ScNa₂F₅ in No. 63 by HSE06 hybrid DFT → calculated direct gap Eg^dir 8.78 eV, calculated band gap including spin-orbit coupling 8.78 eV
WTaO₄ in No. 65 by HSE06 hybrid DFT → calculated direct gap Eg^dir 0.73 eV
Rb₃HPo in No. 221 by HSE06 hybrid DFT → calculated direct gap Eg^dir 2.90 eV, calculated band gap including spin-orbit coupling 2.25 eV, calculated lowest direct bandgap including spin-orbit interaction 2.25 eV
LaTeF in P63/mmc by r2SCAN meta-GGA → calculated direct gap Eg^dir 1.27 eV, calculated band gap including spin-orbit coupling 1.01 eV
ZnLi₂SiS₄ in No. 82 by HSE06 hybrid DFT → calculated direct gap Eg^dir 4.53 eV
UCuNaS₃ in No. 63 by HSE06 hybrid DFT → calculated direct gap Eg^dir 2.30 eV
Ba₂FeV₂O₉H in No. 11 by HSE06 hybrid DFT → calculated direct gap Eg^dir 3.96 eV
CaMn2As2 in I4/mmm by HSE06 hybrid DFT → calculated direct gap Eg^dir 1.30 eV
FrLaZnSe3 in Cmcm by r2SCAN+rVV10 → calculated direct gap Eg^dir 2.49 eV, calculated band gap including spin-orbit coupling 2.39 eV, calculated lowest direct bandgap including spin-orbit interaction 2.39 eV
CrAg₂TlF₈ in No. 10 by HSE06 hybrid DFT → calculated direct gap Eg^dir 2.11 eV, calculated band gap including spin-orbit coupling 2.09 eV
RuAsP in P2/m by HSE06 hybrid DFT → calculated direct gap Eg^dir 1.51 eV, calculated band gap including spin-orbit coupling 0.69 eV; vs experiment: RuAsP (phase not stated): optical gap = 0.8 eV (298 K, approximate, sintered powder, diffuse reflectance)
USr₂Na₂S₆ in No. 12 by HSE06 hybrid DFT → calculated direct gap Eg^dir 2.34 eV, calculated band gap including spin-orbit coupling 2.14 eV, calculated lowest direct bandgap including spin-orbit interaction 2.16 eV